[r2SCAN+rVV10] Au2ReCl8 [#2]: formation energy relative to the convex hull = 57 meV atom⁻¹, atomisation energy per atom = 2.96 eV/atom, total DOS at the Fermi energy = 0.46 per eV per atom, unenhanced Sommerfeld coefficient γ = 11.8 mJ/(mol K²), density = 5.39 g cm⁻³, formation energy with SOC = -0.577 eV/atom
[r²SCAN] ThNpS2 [#166]: formation energy relative to the convex hull = 0.0 meV atom⁻¹, atomisation energy per atom = 6.11 eV/atom, total DOS at the Fermi energy = 0.61 per eV per atom, unenhanced Sommerfeld coefficient γ = 5.80 mJ/(mol K²), density = 9.70 g cm⁻³, formation energy with SOC = -2.011 eV/atom
[r²SCAN] Tl2ZnNp3O12 [#12]: formation energy relative to the convex hull = 79 meV atom⁻¹, atomisation energy per atom = 5.22 eV/atom, total DOS at the Fermi energy = 0.57 per eV per atom, unenhanced Sommerfeld coefficient γ = 24.1 mJ/(mol K²), density = 7.34 g cm⁻³, formation energy with SOC = -2.325 eV/atom
[r²SCAN] ZrMn4Ge6 [#42]: formation energy relative to the convex hull = 248 meV atom⁻¹, atomisation energy per atom = 3.84 eV/atom, total DOS at the Fermi energy = 0.56 per eV per atom, unenhanced Sommerfeld coefficient γ = 14.4 mJ/(mol K²), density = 7.05 g cm⁻³
[r²SCAN] Cr2Ni13 [#2]: formation energy relative to the convex hull = 38 meV atom⁻¹, atomisation energy per atom = 4.46 eV/atom, total DOS at the Fermi energy = 1.16 per eV per atom, unenhanced Sommerfeld coefficient γ = 41.0 mJ/(mol K²), density = 8.88 g cm⁻³
[r2SCAN+U] Cs3Cd2PuCl9 [#164]: formation energy relative to the convex hull = 56 meV atom⁻¹, total DOS at the Fermi energy = 0.24 per eV per atom, unenhanced Sommerfeld coefficient γ = 8.5 mJ/(mol K²), density = 4.16 g cm⁻³, DOS at EF with SOC = 0.25 per eV per atom
[r2SCAN+rVV10] Sb2TeSe5 [#63]: formation energy relative to the convex hull = 125 meV atom⁻¹, atomisation energy per atom = 2.76 eV/atom, total DOS at the Fermi energy = 0.16 per eV per atom, unenhanced Sommerfeld coefficient γ = 3.04 mJ/(mol K²), density = 5.01 g cm⁻³, formation energy with SOC = -0.053 eV/atom
[r²SCAN] MnPd4Zn5 [#123]: formation energy relative to the convex hull = 20 meV atom⁻¹, atomisation energy per atom = 3.18 eV/atom, total DOS at the Fermi energy = 0.35 per eV per atom, unenhanced Sommerfeld coefficient γ = 8.3 mJ/(mol K²), density = 9.57 g cm⁻³
[r²SCAN] HfPd8In2 [C2/m]: formation energy relative to the convex hull = 87 meV atom⁻¹, atomisation energy per atom = 4.59 eV/atom, total DOS at the Fermi energy = 0.44 per eV per atom, unenhanced Sommerfeld coefficient γ = 11.4 mJ/(mol K²), density = 11.76 g cm⁻³, formation energy with SOC = -0.589 eV/atom
[r²SCAN] Tl3CaCu2F9 [P-3m1]: formation energy relative to the convex hull = 47 meV atom⁻¹, atomisation energy per atom = 3.93 eV/atom, total DOS at the Fermi energy = 0.10 per eV per atom, unenhanced Sommerfeld coefficient γ = 3.5 mJ/(mol K²), density = 7.11 g cm⁻³, formation energy with SOC = -2.290 eV/atom
[r²SCAN] Fe3Pd12Ga [#123]: formation energy relative to the convex hull = 18 meV atom⁻¹, atomisation energy per atom = 4.36 eV/atom, total DOS at the Fermi energy = 0.50 per eV per atom, unenhanced Sommerfeld coefficient γ = 18.9 mJ/(mol K²), density = 10.88 g cm⁻³
[r²SCAN] Ba2Mg9In3 [#15]: formation energy relative to the convex hull = 4 meV atom⁻¹, atomisation energy per atom = 2.15 eV/atom, total DOS at the Fermi energy = 0.32 per eV per atom, unenhanced Sommerfeld coefficient γ = 10.8 mJ/(mol K²), density = 3.76 g cm⁻³
[r²SCAN] Ca8CuAg2 [#8]: formation energy relative to the convex hull = 90 meV atom⁻¹, atomisation energy per atom = 2.45 eV/atom, total DOS at the Fermi energy = 0.83 per eV per atom, unenhanced Sommerfeld coefficient γ = 21.6 mJ/(mol K²), density = 2.69 g cm⁻³
[r2SCAN+rVV10] Sr4AuBi2 [R-3m]: formation energy relative to the convex hull = 96 meV atom⁻¹, atomisation energy per atom = 3.32 eV/atom, total DOS at the Fermi energy = 0.49 per eV per atom, unenhanced Sommerfeld coefficient γ = 8.12 mJ/(mol K²), density = 6.43 g cm⁻³, formation energy with SOC = -0.922 eV/atom
[r2SCAN+rVV10] PdI4Br [Amm2]: formation energy relative to the convex hull = 79 meV atom⁻¹, atomisation energy per atom = 2.05 eV/atom, total DOS at the Fermi energy = 0.68 per eV per atom, unenhanced Sommerfeld coefficient γ = 9.66 mJ/(mol K²), density = 5.69 g cm⁻³, formation energy with SOC = -0.102 eV/atom
[r²SCAN] Hf2CrPd9 [#123]: formation energy relative to the convex hull = 0.0 meV atom⁻¹, atomisation energy per atom = 5.07 eV/atom, total DOS at the Fermi energy = 0.40 per eV per atom, unenhanced Sommerfeld coefficient γ = 11.4 mJ/(mol K²), density = 12.2 g cm⁻³, formation energy with SOC = -0.643 eV/atom